| Formula | Symmetry | Functional | Result |
|---|---|---|---|
| Ta2NbAsO10 | Pm | r2SCAN | volume of the conventional unit cell 185.3 Å³; number of atoms in the cell 14 |
| orthorhombic Ti3Sn | - | vdW-DF-C09 | volume of the conventional unit cell 280.2 Å³; number of atoms in the cell 16; volume per atom 17.51 Å³ |
| cubic PtCdSb | F-43m | r2SCAN | volume of the conventional unit cell (Z = 4) 264.5 Å³ |
| cubic VPb3 | Pm-3n | SevenNet-0 (machine-learned potential) | volume of the conventional unit cell (Z = 2) 214.4 Å³; volume per atom 26.81 Å³ |
| ScHfZnIn | P4mm | r2SCAN | volume of the conventional unit cell 79.40 Å³; number of atoms in the cell 4 |
| rhombohedral Y2Ir2Zn15 | R-3m | r2SCAN | volume of the conventional unit cell (hexagonal axes) 878.4 Å³; number of atoms in the cell 57 |
| ZrNb2Al4 | I4/mmm | SevenNet-0 (machine-learned potential) | volume of the conventional unit cell (Z = 2) 252.1 Å³ |
| trigonal Bi4GeSe7 | P-3m1 | HSE06+D3 | volume of the conventional unit cell (12 atoms) 315.1 Å³ |